First-principles data

[r²SCAN] lithium perchlorate in No. 33: cell volume V = 287.0 Å³, number of formula units Z = 4, volume per atom = 11.96 Å³
[SevenNet-0 (machine-learned potential)] Nb5Al3C in No. 193: cell volume V = 287.1 Å³, number of atoms in the cell = 18
[PET-OMat-S (machine-learned potential)] K2MgCoH6 in No. 164: cell volume V (Z = 1) = 144.4 Å³, volume per atom = 14.44 Å³
[HSE06] Y3PtZn2 in No. 164: cell volume V (6 atoms) = 133.3 Å³
[LDA] Cs2HF in No. 123: cell volume V = 102.3 Å³, number of atoms in the cell = 4, volume per atom = 25.57 Å³
[r²SCAN+rVV10] Li2ThI6 in P321: cell volume V = 997.9 Å³, number of atoms in the cell = 27, volume per atom = 36.96 Å³
[r²SCAN+U] CaMg4V3O12 in No. 9: cell volume V (Z = 4) = 912.0 Å³
[r²SCAN] HfTa3Si8 in No. 38: cell volume V (Z = 2) = 364.8 Å³, volume per atom = 15.20 Å³
[PET-OMAD-S (machine-learned potential)] GaIn3N4 in No. 6: cell volume V = 115.4 Å³, number of formula units Z = 1, volume per atom = 14.43 Å³
[r²SCAN] Y2SSe2 in No. 12: cell volume V = 556.4 Å³, number of formula units Z = 4
[r²SCAN] SrCa2Fe2O5Cl2 in No. 139: cell volume V (Z = 2) = 348.7 Å³, volume per atom = 14.53 Å³
[PET-MAD-S 1.6 (machine-learned potential)] W2MoGe6 in No. 21: cell volume V (18 atoms) = 268.5 Å³
[PBE] AlInO3 in C2/m: cell volume V (20 atoms) = 244.3 Å³
[r²SCAN] Nb2V3Ni in No. 166: cell volume V (hexagonal axes, Z = 3) = 260.6 Å³
[r²SCAN+rVV10] lonsdaleite-type tin: cell volume V (4 atoms) = 139.4 Å³, volume per atom = 34.85 Å³
[r²SCAN] hexagonal gadolinium oxide: cell volume V (5 atoms) = 70.98 Å³